Computed values

Hf$_{3}$GeO$_{8}$ in I$\bar{4}$2m, $\mathrm{O_{i}}$ center; r2SCAN with HSE06 band edges; ZPL energy for electron capture by the 0 charge state: 3.59 eV; classical electron capture barrier for charge state 0: 0.00 eV
Bi$_{3}$Te$_{2}$Se in P$\bar{3}$m1; r2SCAN+rVV10; bismuth 6s density of states at the Fermi energy per eV per bismuth atom: 0.001; bismuth 6p density of states at the Fermi energy per eV per bismuth atom: 0.025; tellurium 5s density of states at the Fermi energy per eV per tellurium atom: 0.003; tellurium 5p density of states at the Fermi energy per eV per tellurium atom: 0.008; selenium 4p density of states at the Fermi energy per eV per selenium atom: 0.004